Calculated properties

Na$_2$H$_2$S (No. 139) by r2SCAN -> V$_{zz}$ at the Na nucleus 0.197 ×10²¹ V/m², η of the EFG at Na 0.00, abs(C$_Q$) for Na 0.495 MHz, highest pure quadrupole resonance frequency of sodium 0.248 MHz, V$_{zz}$ at the H nucleus 2.97 ×10²¹ V/m², η of the EFG at H 0.00
Sr$_3$YRhO$_6$ (No. 167) by r2SCAN -> V$_{zz}$ at the Sr nucleus 4.39 ×10²¹ V/m², η of the EFG at Sr 0.50, abs(C$_Q$) for Sr 32.4 MHz, highest pure quadrupole resonance frequency of strontium 5.28 MHz, V$_{zz}$ at the Y nucleus -16.1 ×10²¹ V/m², η of the EFG at Y 0.00
KYHgCl$_6$ (No. 163) by r²SCAN+rVV10 -> V$_{zz}$ at the K nucleus -0.078 ×10²¹ V/m², η of the EFG at K 0.00, abs(C$_Q$) for K 0.114 MHz, highest pure quadrupole resonance frequency of potassium 0.057 MHz, η of the EFG at Y 0.00
CsLiBeBr$_4$ (No. 11) by r²SCAN+rVV10 -> V$_{zz}$ at the Cs nucleus 1.33 ×10²¹ V/m², η of the EFG at Cs 0.82, abs(C$_Q$) for Cs 0.111 MHz, highest pure quadrupole resonance frequency of cesium 0.022 MHz, V$_{zz}$ at the Li nucleus -0.014 ×10²¹ V/m², η of the EFG at Li 0.90
LiVO$_2$F$_2$ (No. 14) by r2SCAN -> V$_{zz}$ at the Li nucleus 0.034 ×10²¹ V/m², η of the EFG at Li 0.92, abs(C$_Q$) for Li 0.033 MHz, highest pure quadrupole resonance frequency of lithium 0.018 MHz, V$_{zz}$ at the V nucleus -4.13 ×10²¹ V/m², η of the EFG at V 0.45
Gd$_2$ReO$_5$ (No. 85) by r2SCAN -> V$_{zz}$ at the Gd nucleus 19.2 ×10²¹ V/m², η of the EFG at Gd 0.63, abs(C$_Q$) for Gd 589 MHz, highest pure quadrupole resonance frequency of gadolinium 314 MHz
CaY4Pd5 (P4/mmm) by r2SCAN -> V$_{zz}$ at the Ca nucleus -0.61 ×10²¹ V/m², η of the EFG at Ca 0.00, abs(C$_Q$) for Ca 0.604 MHz, highest pure quadrupole resonance frequency of calcium 0.129 MHz
Lu$_3$Pd$_2$Ga$_9$ (No. 71) by r2SCAN -> V$_{zz}$ at the Pd nucleus 2.00 ×10²¹ V/m², η of the EFG at Pd 0.35, abs(C$_Q$) for Pd 31.9 MHz, highest pure quadrupole resonance frequency of palladium 9.34 MHz
Hf$_2$ZnGa (No. 38) by r2SCAN -> V$_{zz}$ at the Zn nucleus 4.37 ×10²¹ V/m², η of the EFG at Zn 0.27, abs(C$_Q$) for Zn 12.9 MHz, highest pure quadrupole resonance frequency of zinc 3.81 MHz, V$_{zz}$ at the Ga nucleus 6.33 ×10²¹ V/m², η of the EFG at Ga 0.03
NiS$_2$O$_6$ (No. 146) by r²SCAN+U+rVV10 -> V$_{zz}$ at the Ni nucleus 1.35 ×10²¹ V/m², η of the EFG at Ni 0.02, abs(C$_Q$) for Ni 5.28 MHz, highest pure quadrupole resonance frequency of nickel 2.64 MHz
Ca$_3$Cu$_2$Ga$_9$ (No. 71) by r2SCAN -> V$_{zz}$ at the Cu nucleus -0.82 ×10²¹ V/m², η of the EFG at Cu 0.07, abs(C$_Q$) for Cu 4.37 MHz, highest pure quadrupole resonance frequency of copper 2.18 MHz
Y$_6$C$_2$O (No. 12) by r²SCAN+rVV10 -> V$_{zz}$ at the C nucleus 0.59 ×10²¹ V/m², η of the EFG at C 0.65, V$_{zz}$ at the O nucleus -1.18 ×10²¹ V/m², η of the EFG at O 0.14, abs(C$_Q$) for O 0.727 MHz, highest pure quadrupole resonance frequency of oxygen 0.217 MHz
WO3N2H4 (P3221) by r²SCAN+U+rVV10 -> V$_{zz}$ at the W nucleus 18.5 ×10²¹ V/m², η of the EFG at W 0.44, V$_{zz}$ at the N nucleus 8.84 ×10²¹ V/m², η of the EFG at N 0.87, abs(C$_Q$) for N 4.37 MHz, highest pure quadrupole resonance frequency of nitrogen 4.23 MHz
FrAsBrF$_3$ (No. 12) by r2SCAN -> V$_{zz}$ at the Br nucleus -6.63 ×10²¹ V/m², η of the EFG at Br 0.01, abs(C$_Q$) for Br 49.5 MHz, highest pure quadrupole resonance frequency of bromine 24.7 MHz
V6Mo3Cr (P21/m) by r2SCAN -> V$_{zz}$ at the Cr nucleus 0.35 ×10²¹ V/m², η of the EFG at Cr 0.06, abs(C$_Q$) for Cr 1.27 MHz, highest pure quadrupole resonance frequency of chromium 0.635 MHz
Na$_2$BeS$_2$ (No. 72) by r2SCAN -> V$_{zz}$ at the Na nucleus -0.63 ×10²¹ V/m², η of the EFG at Na 0.43, abs(C$_Q$) for Na 1.60 MHz, highest pure quadrupole resonance frequency of sodium 0.823 MHz, V$_{zz}$ at the Be nucleus 0.006 ×10²¹ V/m², η of the EFG at Be 0.54